DFT results

We ran r²SCANh on Mg30CdZnO32 (P4/mmm, tetragonal) and found that its computed band gap E_g is 5.73 eV.

We ran r²SCAN+rVV10 on Rb3Sr2USe6 (C2/m, monoclinic) and found that its average Bader volume of Rb is 29.2 Å^3, its average Bader volume of Sr is 19.7 Å^3, its average Bader volume of U is 20.0 Å^3 and its average Bader volume of Se is 41.0 Å^3.

We ran r2SCAN on La2Y3Ir2 (C2/m, monoclinic) and found that its lanthanum electric field gradient (V_zz) is -6.26 ×10²¹ V/m², its absolute value of the nuclear quadrupole coupling constant of lanthanum is 31.2 MHz and its position of the highest-frequency peak in the lanthanum NQR spectrum is 6.60 MHz.

When Rb2LiAg3F12 (R-3) is calculated with r2SCAN, the m_h (∥ ab) is 3.9 mₑ and the m_h* along c is 15 mₑ.